r2SCAN predicts that Ba8PtP2 [#12] has a worst-axis ρ0λ of 173 ×10⁻¹⁶ Ω m² and a transport spin polarisation of 82 %.

r2SCAN+rVV10 gives HfZrBiSb [#187] a worst-axis ρ0λ of 55.1 ×10⁻¹⁶ Ω m².